amorphous silicon strontium oxide (Sr/(Si+Sr) = 0.19)
functional: HSE06 hybrid DFT
remark: a learned potential made the glass
calculated band gap (tail states included): 5.384 eV

Hf6CoRu5 in Immm
functional: r2SCAN meta-GGA
cell volume per atom: 16.8 Å^3/atom

NaSm3SiS7 in P63
functional: r2SCAN meta-GGA
remark: signs depend on the cell's orientation
ionic contribution to the Pockels coefficient r33: -1.17 pm/V
ionic contribution to the Pockels coefficient r13: 1.00 pm/V
ionic contribution to the Pockels coefficient r41: -0.17 pm/V
ionic contribution to the Pockels coefficient r51: 0.11 pm/V

ordered HgSn0.5Si0.5Bi2 in I-4
functional: HSE06 hybrid DFT
E_form: 0.16 eV atom⁻¹

Ni2Pd7 in Fmmm
functional: EAM (force field)
cell volume per atom: 14.1 Å^3/atom

Ti6W5Ru in Immm
functional: DFT (PBEsol)
E_form: -0.06 eV atom⁻¹

Sr6Pt2Au in P-31m, +2.4% equibiaxial strain in (0001)
functional: optB88-vdW
cell volume per atom: 38.8 Å^3/atom

UCoSiC in P4/nmm
functional: r2SCAN meta-GGA
⟨q_Bader⟩(U): 1.89 e
⟨q_Bader⟩(Co): -0.69 e
⟨q_Bader⟩(Si): 0.87 e
⟨q_Bader⟩(C): -2.06 e